DFT results

Compound  Space group  Functional  Result
Li2 Ni2 O5 Ti1  C2/m  r2SCAN+U  conventional cell volume (60 atoms) 528.6 Å³
As6 Bi2 Sn3  R3m  r2SCAN+SOC  conventional cell volume (hexagonal axes, Z = 3) 839.8 Å³
O9 P3 Sc1  R32  r2SCAN  conventional cell volume (hexagonal axes) 525.7 Å³; number of formula units Z 3
Fe1 Rh1 Si2 Y1  P4/nmm  r2SCAN  conventional cell volume (Z = 2) 159.1 Å³
Ge4TeF6  R3  r2SCAN+rVV10  conventional cell volume (hexagonal axes) 624.0 Å³; number of atoms in the cell 33
Br4 K1 Rb1 Sr1  Imma  r2SCAN  conventional cell volume (28 atoms) 1240 Å³
Heusler VNi2Sn  Fm-3m  PET-OMat-S (machine-learned potential)  conventional cell volume (Z = 4) 220.4 Å³; volume per atom 13.77 Å³
F2 O1 Se1 Y2  R-3m  r2SCAN+rVV10  conventional cell volume (hexagonal axes, Z = 6) 555.5 Å³; volume per atom 15.43 Å³
Mg2 Pb3 S5  R-3m  PET-OMat-S (machine-learned potential)  conventional cell volume (hexagonal axes) 695.4 Å³; number of atoms in the cell 30
Cd2 Se1 Te1  R3m  RPBE  conventional cell volume (hexagonal axes) 408.9 Å³; number of formula units Z 3
Ca3 Co1 Hf5 O28 Sn1 Ti5 Y1  P1  r2SCAN+rVV10  conventional cell volume 504.7 Å³; number of formula units Z 1
Mn1 Ni6 Rh1  Fmmm  MACE-MPA-0 (machine-learned potential)  conventional cell volume (Z = 4) 374.7 Å³